DFT results

cubic LaCu₄Au [F4̄3m] by r²SCAN -> volume 15.8 A^3/atom
rhombohedral LaScTe₂ [R3m] by HSE -> calculated E_gap 0.00 eV
Mg2SeS [P3m1], Cl on S's site, in the growth that favours it most by r2SCAN with HSE06 band edges (remark: further charges may be stable) -> defect formation energy at mid-gap -0.22 eV
orthorhombic Mg₂VN₃ [Cmc2₁], H at an interstitial site by r2SCAN with HSE06 band edges -> number of unpaired electrons per defect of charge +1 0.00, number of unpaired electrons per defect of charge 0 1, number of unpaired electrons per defect of charge -1 0.00